{"formula": "MnPd4Pt", "sg": "P2/m", "xc": "DFT (r2SCAN)", "3d-projected local density of states at the Fermi level per eV per manganese atom": 0.13, "4d-projected local density of states at the Fermi level per eV per palladium atom": 1.24, "5d-projected local density of states at the Fermi level per eV per platinum atom": 1.28}
{"formula": "LaPt₄Zn", "sg": "F4̄3m", "xc": "DFT (r2SCAN)", "5d-projected local density of states at the Fermi level per eV per lanthanum atom": 0.14, "4f-projected local density of states at the Fermi level per eV per lanthanum atom": 0.075, "5d-projected local density of states at the Fermi level per eV per platinum atom": 0.32, "3d-projected local density of states at the Fermi level per eV per zinc atom": 0.002}
{"formula": "Ca₂Pd₉As₃", "sg": "C2/c", "xc": "DFT (r2SCAN)", "3d-projected local density of states at the Fermi level per eV per calcium atom": 0.23, "4d-projected local density of states at the Fermi level per eV per palladium atom": 0.37, "4s-projected local density of states at the Fermi level per eV per arsenic atom": 0.093, "4p-projected local density of states at the Fermi level per eV per arsenic atom": 0.55}
{"formula": "YAu₆Zn₆", "sg": "P6/mmm", "xc": "DFT (r2SCAN)", "4d-projected local density of states at the Fermi level per eV per yttrium atom": 0.44, "5d-projected local density of states at the Fermi level per eV per gold atom": 0.050, "3d-projected local density of states at the Fermi level per eV per zinc atom": 0.006}
{"formula": "TiMnP", "sg": "P6̄2m", "xc": "DFT (r2SCAN)", "3d-projected local density of states at the Fermi level per eV per titanium atom": 0.61, "3d-projected local density of states at the Fermi level per eV per manganese atom": 0.69, "3p-projected local density of states at the Fermi level per eV per phosphorus atom": 0.067}
{"formula": "CaPd4Si4", "sg": "P42/nmc", "xc": "DFT (r2SCAN)", "3d-projected local density of states at the Fermi level per eV per calcium atom": 0.28, "4d-projected local density of states at the Fermi level per eV per palladium atom": 0.20, "3p-projected local density of states at the Fermi level per eV per silicon atom": 0.31}
{"formula": "Zr2Cu", "sg": "I4/mmm", "xc": "DFT (r2SCAN)", "4d-projected local density of states at the Fermi level per eV per zirconium atom": 0.55, "3d-projected local density of states at the Fermi level per eV per copper atom": 0.085}
{"formula": "SrCa3Au2", "sg": "C2/m", "xc": "DFT (r2SCAN)", "4d-projected local density of states at the Fermi level per eV per strontium atom": 0.69, "3d-projected local density of states at the Fermi level per eV per calcium atom": 0.56, "5d-projected local density of states at the Fermi level per eV per gold atom": 0.034}
{"formula": "Ta₈Nb₂₁", "sg": "I4/m", "xc": "DFT (r2SCAN)", "5d-projected local density of states at the Fermi level per eV per tantalum atom": 1.15, "4d-projected local density of states at the Fermi level per eV per niobium atom": 1.16}
{"formula": "ordered Zr₀.₅Ti₀.₅Sb₀.₅As₀.₅", "sg": "P6₃mc", "xc": "DFT (r2SCAN)", "4d-projected local density of states at the Fermi level per eV per zirconium atom": 0.47, "3d-projected local density of states at the Fermi level per eV per titanium atom": 0.75, "5s-projected local density of states at the Fermi level per eV per antimony atom": 0.005, "5p-projected local density of states at the Fermi level per eV per antimony atom": 0.042, "4s-projected local density of states at the Fermi level per eV per arsenic atom": 0.001, "4p-projected local density of states at the Fermi level per eV per arsenic atom": 0.025}
{"formula": "HfTiZn", "sg": "P4/nmm", "xc": "DFT (r2SCAN)", "5d-projected local density of states at the Fermi level per eV per hafnium atom": 0.86, "3d-projected local density of states at the Fermi level per eV per titanium atom": 1.12, "3d-projected local density of states at the Fermi level per eV per zinc atom": 0.019}